Calculated properties

r2SCAN+D3(BJ) predicts that the zirconium tantalum tin sulfide ZrTaSn2S8 (space group P2/m) has a volume of the conventional unit cell (Z = 1) of 270.1 Å³. vdW-DF2 gives intermetallic TiW4Ru5 (space group P4/mmm) a volume of the conventional unit cell of 159.4 Å³ and a number of formula units Z of 1.